When a La-for-Zr substitution in t-zirconium oxide is calculated with r2SCAN with HSE06 band edges, the PL band width W(300 K) for electron capture by the 0 state is 0.75 eV. When a Mn-for-Ir substitution in bismuth gallium iridium sulfide BiGaIr2S6 (P2_1/m, monoclinic) (Wyckoff position 2e at (0.25, 0.25, 0.75)) is calculated with r2SCAN with HSE06 band edges (remark: further charges may be stable), the PL band width W(300 K) for electron capture by the 0 state is 0.29 eV. When a S-for-F substitution in AuOF (R-3, rhombohedral) is calculated with r2SCAN with HSE06 band edges, the PL band width W(300 K) for hole capture by the -1 state is 0.22 eV. When N on O's site in BaSiO3 (R-3m) (site 9e at 0.5 0 0) is calculated with r2SCAN with HSE06 band edges, the PL band width W(300 K) for electron capture by the 0 state is 0.75 eV. When N on Si's site in Ca5Si2N6 (C2/m) (site 4i at 0.35 0 0.93) is calculated with r2SCAN with HSE06 band edges (remark: further charges may be stable), the PL band width W(300 K) for hole capture by the 0 state is 0.69 eV. We ran r2SCAN with HSE06 band edges on N on O's site in RbTmP4O12 (P21/c) (site 4e at 0.27 0.05 0.6) (remark: further charges may be stable) and found that its PL band width W(300 K) for electron capture by the 0 state is 0.86 eV. We ran r2SCAN with HSE06 band edges on an O vacancy defect in BaHfSi3O9 (P-6c2, hexagonal) (Wyckoff site 6k, x = 0.42, y = 0.28, z = 0.25) and found that its PL band width W(300 K) for electron capture by the +2 state is 0.87 eV. When a Se vacancy defect in chalcopyrite copper aluminium diselenide is calculated with r2SCAN with HSE06 band edges, the PL band width W(300 K) for hole capture by the -1 state is 0.26 eV.